First-principles data

formula  space group  case  functional  lowest zone-center optical phonon frequency (negative if imaginary) [cm^-1]
BeK₂O₂  I4/mmm  -  MACE-MPA-0 (machine-learned potential)  74.15
C2H4O2SSe  Pc  at 4.5 GPa  rVV10  40.37
GaIn₅P₅As  P3m1  ε_biax = +1% in the (112̄0) plane  r2SCAN  33.88
Ga4AlP3As2  R3m  -1.5% biaxial strain in the (10-10) plane  PBEsol  44.87